Calculations on Sc2Co6Zn11 (Cm) with PBEsol yield a magnetic moment of 5.88 μB per formula unit. Calculations on NaBeAlF₆ (P3̄1c) with r2SCAN yield a net magnetic moment of 0.00 μB/formula unit. Calculations on CuFePtCr₂Te₄ (P3m1) with r2SCAN (remark: the magnetic order is undecided) yield a magnetic moment of 3.40 μB per formula unit. Calculations on SrAgFeF₆ (P3̄1c) with PBE+U (remark: another spin order may be lower) yield a magnetic moment per formula unit of 5.00 μB. With vdW-DF2, we obtain for Y₂Fe₃CoGe₄ (C222) a total magnetic moment of 0.00 μB/formula unit. With LDA+SOC, we obtain for NiAu (P4/nmm) a total magnetic moment of 0.45 μB/formula unit. Calculations on ScIn₂ (Cmmm) with r2SCAN+rVV10 yield a total spin moment of 0.00 μB per formula unit. Calculations on chromium diarsenide (Pnnm) with PBEsol (remark: not the ground state) yield a net moment of 2.00 μB/formula unit. Calculations on TiVF₆ (R3) with r2SCAN+U yield a total spin moment per formula unit of 3.00 μB. With r2SCAN+rVV10, we obtain for marcasite-type NiSe2 (Pnnm) a magnetic moment per formula unit of 0.00 μB. With BEEF-vdW, we obtain for orthorhombic europium trifluoride (remark: in its own antiferromagnetic order) a total spin moment of 0.00 μB/formula unit. With r2SCAN, we obtain for Th₃Bi₄ (I4̄3d) a total magnetic moment of 0.00 μB per formula unit. Calculations on ScFeMo₄ (C2/m) with PBEsol (remark: another spin order may be lower) yield a total spin moment per formula unit of 1.57 μB. With PBEsol, we obtain for Fe2PtPdGe2 (P4mm) (remark: another spin order may be lower) a net magnetic moment of 3.79 μB per formula unit. Calculations on cesium tin triiodide (Pnma) with r2SCAN yield a magnetic moment of 0.00 μB per formula unit. With PBEsol, we obtain for ScHfRhPt (F4̄3m) a net magnetic moment per f.u. of 0.00 Bohr magnetons.